We ran DFT (PBE) on FeNi3O4 (Pm-3m) (remark: not the ground state) and found that its unit cell volume is 76.87 Å³ and its number of atoms in the cell is 8.
We ran r2SCAN+rVV10 on C17H13N3O2S (P-1) and found that its unit cell volume (Z = 2) is 701.3 Å³.
We ran MS1 on As1 Cd4 P2 Rb1 (P4/mmm) and found that its unit cell volume (8 atoms) is 211.3 Å³.
When Sr5Ag2O8 (I4/mmm) is calculated with r2SCAN meta-GGA, the unit cell volume (Z = 2) is 449.4 Å³.
When Ba1 K4 S12 Y6 (C2/m) is calculated with r2SCAN+rVV10, the unit cell volume (46 atoms) is 1228 Å³ and the volume per atom is 26.69 Å³.
When Al1 F6 K1 Tl2 (Fm-3m) is calculated with r2SCAN meta-GGA, the unit cell volume (40 atoms) is 648.8 Å³ and the volume per atom is 16.22 Å³.
We ran DFT (PBEsol) on B2 NiGa (Pm-3m) and found that its unit cell volume is 23.72 Å³ and its number of formula units Z is 1.
When In1 La1 Pt1 (P-62m) is calculated with r2SCAN meta-GGA, the unit cell volume is 216.0 Å³, the number of formula units Z is 3 and the volume per atom is 24.00 Å³.
We ran PBE+U on EuCu3Al7 (R-3c) and found that its unit cell volume (hexagonal axes, Z = 6) is 1119 Å³.
We ran GAM on Al2 As1 Ga2 P1 Sb2 (Pmm2) and found that its unit cell volume is 212.4 Å³ and its number of formula units Z is 1.
When RbF·H2O (Imm2) is calculated with r2SCAN+rVV10, the unit cell volume (Z = 2) is 147.0 Å³.
When MnVO(PO4) (P-1) is calculated with r2SCAN+U, the unit cell volume (16 atoms) is 184.2 Å³.
When Ga2 Se2 Te1 (Cc) is calculated with r2SCAN+rVV10, the unit cell volume (20 atoms) is 547.4 Å³ and the volume per atom is 27.37 Å³.
We ran PET-OMat-S (machine-learned potential) on Pt2 Rh1 Sn1 (P4/mmm) and found that its unit cell volume (4 atoms) is 65.02 Å³ and its volume per atom is 16.26 Å³.
When Co1 Sn1 (Pm-3m) is calculated with r2SCAN meta-GGA, the unit cell volume is 30.85 Å³ and the number of atoms in the cell is 2.
When Co2 Mo1 Ta2 V1 (C2/m) is calculated with r2SCAN meta-GGA, the unit cell volume (Z = 2) is 169.2 Å³.